Calculated properties

r2SCAN with HSE06 band edges run on fergusonite YNbO₄, Nb(Y) defect (remark: further charges may be stable) finished: unpaired electrons (charge +2) = 0.00, unpaired electrons (charge +1) = 1, unpaired electrons (charge 0) = 2
PET-OMAD-S (machine-learned potential) run on ZnInAl in P4/nmm finished: shear modulus (Hill average) = 23.19 GPa, Young's modulus (Hill average) = 61.61 GPa, elastic constant C11 = 88.27 GPa, elastic constant C12 = 48.01 GPa, elastic constant C13 = 41.88 GPa, elastic constant C33 = 97.87 GPa
r2SCAN run on Ga3 Si2 Sr3 in Cmcm, #63 finished: nearest neighbours (Ga–Ga) = 2.40 Å, nearest neighbours (Ga–Si) = 2.47 Å, nearest neighbours (Sr–Ga) = 3.20 Å, nearest neighbours (Sr–Si) = 3.22 Å
r2SCAN run on BaAg9In4 in I4/mcm finished: volume = 21.4 Å³/atom
r2SCAN+rVV10 run on In(TeO3)F in P21/c, (100) surface finished: surface semilocal ionisation energy = 7.20 eV, surface semilocal electron affinity = 3.68 eV
r2SCAN run on YCrRh6 in P4/mmm finished: calculated band gap = 0.00 eV
r2SCAN run on La2 O4 in C2/m, #12 finished: field gradient Vzz (La) = 11.1 ×10²¹ V/m², field gradient's asymmetry (La) = 0.03, quadrupole coupling size (La) = 55.5 MHz, highest NQR line (La) = 11.9 MHz
r2SCAN+rVV10 run on Ba1 Cu1 La1 Te3 in Pnma, #62 finished: mean Bader charge (Ba) = 1.42 e, mean Bader charge (La) = 1.72 e, mean Bader charge (Cu) = 0.16 e, mean Bader charge (Te) = -1.10 e